Simulation summary

orthorhombic AgSn₂Te₃ [Immm], under uniaxial strain of +3% in the [010] direction / DFT (LDA) (remark: without LO-TO splitting) / highest zone-center phonon frequency 125 cm-1
In3GaS4Te2 [Cm] / SevenNet-0 (machine-learned potential) (remark: without LO-TO splitting) / highest zone-center phonon frequency 363 cm-1
monoclinic AgPO₂F₂ [C2/c] / DFT-r2SCAN (remark: has imaginary modes; without LO-TO splitting) / highest zone-center phonon frequency 1269 cm-1
WC-type ZrS [P-6m2] / DFT-PBEsol (remark: without LO-TO splitting) / highest zone-center phonon frequency 330 cm-1
Mg3WO6 [P21/c] / DFT-r2SCAN (remark: has imaginary modes; without LO-TO splitting) / highest zone-center phonon frequency 834 cm-1
rhombohedral Ga₂AlBAs₄ [R3m] / DFT-r2SCAN (remark: without LO-TO splitting) / highest zone-center phonon frequency 640 cm-1
VWRhNi [Pmmm], on the lattice of VWRhPt / MACE-MPA-0 (machine-learned potential) (remark: without LO-TO splitting) / highest zone-center phonon frequency 183 cm-1
FeAsP [P21/c] / DFT-r2SCAN (remark: without LO-TO splitting) / highest zone-center phonon frequency 430 cm-1